| Crystal | Space group | Theory | Result |
|---|---|---|---|
| BiSc3(BO3)4 | R32 | r²SCAN | cell volume (hexagonal axes, Z = 3) 659.4 Å³ |
| Ga3AlPAs3 | P3m1 | PBEsol | cell volume 176.3 Å³; number of atoms in the cell 8; volume per atom 22.04 Å³ |
| ZrAuCu4 | F-43m | PET-MAD-S 1.6 (machine-learned potential) | cell volume 329.5 Å³; number of formula units Z 4 |
| SbN | P3m1 | r²SCAN+rVV10 | cell volume (Z = 1) 36.80 Å³ |
| alpha-PbO2-type SnO2 | Pbcn | optB86b-vdW | cell volume (Z = 4) 145.5 Å³ |
| Ag2As2S3TeSe2 | Cm | PBE | cell volume (20 atoms) 569.0 Å³ |
| cadmium sulfide (CdS) | R3m | MACE-MPA-0 (machine-learned potential) | cell volume (hexagonal axes, Z = 15) 789.6 Å³ |
| MgZn2P2 | P-3m1 | PBEsol | cell volume (5 atoms) 84.89 Å³ |
| CaLa2SiO6 | R-3 | r²SCAN | cell volume (hexagonal axes, Z = 3) 372.5 Å³ |
| Hf2ZrNi4Ge2Si2 | Imm2 | PET-OMat-S (machine-learned potential) | cell volume (22 atoms) 320.8 Å³ |
| tin silicide (Sn2Si3) | R3m | PET-OMat-S (machine-learned potential) | cell volume (hexagonal axes, 30 atoms) 788.8 Å³ |
| IrRhCu6 intermetallic | P-6m2 | PET-OMAD-S (machine-learned potential) | cell volume (8 atoms) 96.23 Å³ |
| AgSnSb | F-43m | r²SCAN | cell volume 315.7 Å³; number of atoms in the cell 12 |
| thorium indium telluride (ThInTe) | P4/nmm | PBEsol | cell volume 170.6 Å³; number of formula units Z 2 |
| sodium indium gallium sulfide (Na4In3GaS8) | R-3m | r²SCAN | cell volume (hexagonal axes, 48 atoms) 979.2 Å³; volume per atom 20.40 Å³ |
| HfTi3Zr4N2 | Fmmm | r²SCAN | cell volume 677.8 Å³; number of atoms in the cell 40 |
| gallium silicide (GaSi5) | P-6m2 | r²SCAN | cell volume (Z = 1) 122.3 Å³ |
| cesium palladium chloride (Cs2PdCl4) | P4/mmm | HSE06 | cell volume (7 atoms) 271.4 Å³ |
| cesium copper fluoride (Cs5Cu2F8) | Immm | PBE | cell volume 834.0 Å³; number of formula units Z 2; volume per atom 27.80 Å³ |
| 3R-WS2 | - | r²SCAN+D3(BJ) | cell volume (hexagonal axes, 9 atoms) 161.7 Å³ |
| cesium sodium manganese bromide (Cs2NaMnBr6) | P-3m1 | r²SCAN+U+rVV10 | cell volume 323.3 Å³; number of formula units Z 1 |
| Ba3Au2In | P4/mmm | r²SCAN | cell volume (Z = 1) 203.6 Å³ |
| titanium selenide (TiSe3) | Cmcm | r²SCAN+D3(BJ) | cell volume (Z = 4) 350.0 Å³ |
| Y2AlSn2 intermetallic | Immm | r²SCAN | cell volume (Z = 2) 254.1 Å³ |